First-principles data

r²SCAN run on AuScS2 (C2/m) finished: calculated least direct gap = 1.38 eV, calculated band gap with spin-orbit coupling = 1.18 eV
HSE run on GaTiTaO6 (P4_2nm) finished: calculated least direct gap = 3.56 eV, calculated band gap with spin-orbit coupling = 3.56 eV, density = 6.84 g/cm³, energy above competing phases = 34 meV/atom